First-principles data

At the r2SCAN level, SrRh6SiBi3 (P-6m2, No. 187) shows an electrons per atom (filled shells, Rh 4d) of 8.5, a band centre from the Fermi level (filled shells, Rh 4d) of -2.56 eV, an electrons per atom (filled shells, Si 3p) of 2.6, a band centre from the Fermi level (filled shells, Si 3p) of -4.58 eV, an electrons per atom (filled shells, Bi 6s) of 1.7 and a band centre from the Fermi level (filled shells, Bi 6s) of -11.93 eV.